Computed values

Compound & Space group & Case & Functional & Highest power factor over relaxation time (300 K) [×10¹⁰ W/(m K² s)] & Highest power factor over relaxation time (600 K) [×10¹⁰ W/(m K² s)] & Highest power factor over relaxation time (900 K) [×10¹⁰ W/(m K² s)] \\
\hline
AlVO$_{4}$ (aluminum orthovanadate) & C222$_{1}$, orthorhombic & free holes & HSE06 + SOC & 40 & 61 & 68 \\
ordered Mg$_{0.5}$Zn$_{0.5}$Te & Pmn2$_{1}$, orthorhombic & free holes & HSE06 + SOC & 6.6 & 19 & 32 \\